First-principles data

Ni5IrTe4 (Pm) by r2SCAN meta-GGA → conventional cell volume (Z = 1) 178.6 Å³
monoclinic Al1 Ga1 N2 (Cm) by DFT-LDA → conventional cell volume 255.2 Å³, number of formula units Z 6, volume per atom 10.63 Å³
hexagonal Cl1 Nb1 P1 (P-6m2) by optB88-vdW → conventional cell volume 117.1 Å³, number of atoms in the cell 6
LaYSc2O6 (P4/mmm) by SevenNet-0 (machine-learned potential) → conventional cell volume 133.0 Å³, number of formula units Z 1
rhombohedral Bi3 In1 S6 (R3m) by rev-vdW-DF2 → conventional cell volume (hexagonal axes, 30 atoms) 756.9 Å³
rhombohedral I2 K1 Tl1 (R3m) by PET-OMat-S (machine-learned potential) → conventional cell volume (hexagonal axes, Z = 3) 555.2 Å³
C15 LaRu2 (Fd-3m) by r2SCAN meta-GGA → conventional cell volume (Z = 8) 452.9 Å³, volume per atom 18.87 Å³
monoclinic Ag1 Hg1 In2 Pd4 Sc8 (P2/m) by r2SCAN meta-GGA → conventional cell volume (16 atoms) 315.9 Å³, volume per atom 19.75 Å³
monoclinic B2 Na4 O5 (C2/c) by MACE-MPA-0 (machine-learned potential) → conventional cell volume 524.7 Å³, number of formula units Z 4
K2CrO4 (Pnma) by r2SCAN meta-GGA → conventional cell volume 462.6 Å³, number of formula units Z 4
RuH3 (Pm-3m) by DFT (PBEsol) → conventional cell volume (Z = 1) 21.79 Å³
hexagonal Al1 Si1 Sr1 (P-6m2) by r2SCAN meta-GGA → conventional cell volume 74.82 Å³, number of atoms in the cell 3